Calculated properties

When BiCdO3 (space group R3) (at 300 K) is calculated with DFT-r2SCAN, the lattice thermal conductivity within one 100 nm grain (a) is 2.2 W/(m K), the lattice thermal conductivity within one 100 nm grain (b) is 2.2 W/(m K) and the lattice thermal conductivity within one 100 nm grain (c) is 1.6 W/(m K). When MgZnTe2 (space group Cm) (at 300 K) is calculated with r2SCAN+rVV10, the lattice thermal conductivity within one 100 nm grain (a) is 3.8 W/(m K), the lattice thermal conductivity within one 100 nm grain (b) is 4.6 W/(m K) and the lattice thermal conductivity within one 100 nm grain (c) is 3.6 W/(m K). When NaPrO2 (space group I41/amd) (temp. 600 K) is calculated with DFT-r2SCAN, the lattice thermal conductivity within one 100 nm grain (a) is 2.2 W/(m K), the lattice thermal conductivity within one 100 nm grain (b) is 2.2 W/(m K) and the lattice thermal conductivity within one 100 nm grain (c) is 2.3 W/(m K). When β-CsBiS2 (space group P21/c) (at 300 K) is calculated with r2SCAN+rVV10, the lattice thermal conductivity within one 100 nm grain (a) is 0.29 W/(m K), the lattice thermal conductivity within one 100 nm grain (b) is 0.45 W/(m K) and the lattice thermal conductivity within one 100 nm grain (c) is 0.45 W/(m K).